PBE0 run on sapphire (alumina), hydrogen-nitrogen pair (H_i–N_O) finished: metastable triple donor level (3+/2+) above E_v = 1.01 eV
HSE06 run on 2H-aluminum nitride, nitrogen-nitrogen pair (N_i–N_i) (remark: the host may rearrange around N_i–N_i(-4); N_i–N_i(-4) may not be converged) finished: metastable transition level (3−/4−) above E_v = 4.46 eV, metastable transition level (3−/4−) below E_c = 1.14 eV
HSE06 run on monoclinic HfO2 (P21/c), S on O's site next to a vacancy of O (remark: a level of S_O–v_O may be missing) finished: metastable acceptor level (0/−) above E_v = 5.35 eV, metastable acceptor level (0/−) below E_c = 0.33 eV, metastable double acceptor level (−/2−) above E_v = 5.35 eV, metastable double acceptor level (−/2−) below E_c = 0.34 eV
HSE06 run on 4H-SiC (P63mc), Mg on Si's site next to Si on C's site finished: metastable triple donor level (3+/2+) above E_v = 1.23 eV, metastable triple donor level (3+/2+) below E_c = 1.91 eV, metastable double donor level (2+/+) above E_v = 1.17 eV, metastable double donor level (2+/+) below E_c = 1.97 eV, metastable donor level (+/0) above E_v = 0.81 eV, metastable donor level (+/0) below E_c = 2.34 eV
r2SCAN run on cubic gallium arsenide, silicon-nitrogen pair (Si_Ga–N_As) finished: metastable donor level (+/0) above E_v = 0.97 eV, metastable acceptor level (0/−) above E_v = 0.89 eV
r2SCAN run on zinc-blende ZnS, vacancy-silver pair (Vac_S–Ag_Zn) finished: metastable donor level (+/0) above E_v = 1.56 eV, metastable acceptor level (0/−) above E_v = 0.48 eV
r2SCAN run on β-silicon nitride (P6_3/m), silicon-silicon pair (Si_N–Si_N) (remark: Si_N–Si_N(-4) may not be converged; some electrons of Si_N–Si_N(-4) may be the host's own) finished: metastable transition level (3−/4−) above E_v = 4.50 eV